Simulation summary

La6AuSn2 (space group P-62m) | r2SCAN meta-GGA | magnetisation 0.12 T | spin polarisation at Fermi level 80 %